Calculated properties

formula  space group  functional  atomic volume [Å^3/atom]
Zr3GeSn2  P3m1  HSE03  25.4